B3PAsSb (Cm) by PBEsol -> unit cell volume 169.9 Å³, number of atoms in the cell 12
CuGaS2 (P63/mmc) by SevenNet-l3i5 (machine-learned potential) -> unit cell volume (Z = 2) 159.1 Å³
Si₂BP (#25) by r2SCAN -> volume of the unit cell 62.24 Å³, number of atoms in the cell 4
YCu2 (Imma) by r2SCAN -> cell volume V 211.9 Å³, number of formula units Z 4
CdHgZn4Se6 (P3m1) by PBEsol -> volume of the unit cell 293.2 Å³, number of formula units Z 1, volume per atom 24.43 Å³
Zn₈Se₃STe₄ (#119) by PBE+D4 -> unit cell volume 807.4 Å³, number of formula units Z 2
Cs2KAl3F12 (R-3m) by r2SCAN -> cell volume (hexagonal axes) 812.2 Å³, number of formula units Z 3
TiSi₃O₈ (#71) by PBEsol -> unit-cell volume 203.9 Å³, number of formula units Z 2, volume per atom 8.496 Å³
Ag₂AuIn (#156) by PBEsol -> cell volume V (Z = 1) 72.56 Å³, volume per atom 18.14 Å³
LiZrAlSi2 (P3m1) by r2SCAN -> volume of the conventional unit cell 90.60 Å³, number of atoms in the cell 5
Mg₅VO₆ (#12) by r2SCAN -> volume of the unit cell 225.6 Å³, number of formula units Z 2
NiAg (#166) by PBEsol -> unit-cell volume (hexagonal axes, 6 atoms) 81.24 Å³, volume per atom 13.54 Å³
Sn₂Ge₃Se₄Te (#8) by PBEsol -> unit cell volume 493.6 Å³, number of formula units Z 2, volume per atom 24.68 Å³
Cs₂W₃O₉(TeO₃) (#173) by HSEsol -> unit cell volume (Z = 2) 568.1 Å³
MnBiS₃ (#12) by LDA -> unit cell volume (20 atoms) 408.4 Å³
In₂NBr (#160) by PBEsol -> unit cell volume (hexagonal axes) 282.1 Å³, number of formula units Z 3